* Ba5Fe8Co2As10 in I4/m, double counting: fixed, bands: r2scan, kelvin: 600: r2SCAN+DMFT at 600 K with a fixed double counting spectral weight on magnetic ions normalised to the total at the poorer edge of the DMFT energy gap, assigned 0 if there is no gap or a broad band sets it 0.00 %
* VLaGe₃ in P6₃/mmc, double counting: fixed, bands: pbesol, kelvin: 600: PBEsol+DMFT at 600 K with a fixed double counting spectral weight on magnetic ions normalised to the total at the poorer edge of the DMFT energy gap, assigned 0 if there is no gap or a broad band sets it 0.00 %
* Be₃Mn in Pmm2: PBEsol+DMFT at 600 K with a fixed double counting spectral weight on magnetic ions normalised to the total at the poorer edge of the DMFT energy gap, assigned 0 if there is no gap or a broad band sets it 0.00 %, DMFT average long-lived local moment per Mn atom 1.13 μ_B
* FeMn₂Nb₃C in Fd3̄m, double counting: fixed, bands: pbesol, kelvin: 600: PBEsol+DMFT at 600 K with a fixed double counting spectral weight on magnetic ions normalised to the total at the poorer edge of the DMFT energy gap, assigned 0 if there is no gap or a broad band sets it 0.00 %
* Sn₃NiY in Pbcm: r2SCAN+DMFT at 600 K with a fixed double counting spectral weight on magnetic ions normalised to the total at the poorer edge of the DMFT energy gap, assigned 0 if there is no gap or a broad band sets it 0.00 %
* Pt₂Fe₅ in R3̄m, j: 0.95, double counting: fixed, bands: r2scan, kelvin: 600: r2SCAN+DMFT at 600 K with J = 0.95 eV and a fixed double counting spectral weight on magnetic ions normalised to the total at the poorer edge of the DMFT energy gap, assigned 0 if there is no gap or a broad band sets it 0.00 %
* YMnCoSi2 in P4/nmm, double counting: fixed, bands: pbesol, kelvin: 600: PBEsol+DMFT at 600 K with a fixed double counting spectral weight on magnetic ions normalised to the total at the poorer edge of the DMFT energy gap, assigned 0 if there is no gap or a broad band sets it 0.00 %
* Fe₄NbSi₂ in P4₂/mnm, double counting: fixed, bands: r2scan, kelvin: 600: r2SCAN+DMFT at 600 K with a fixed double counting spectral weight on magnetic ions normalised to the total at the poorer edge of the DMFT energy gap, assigned 0 if there is no gap or a broad band sets it 0.00 %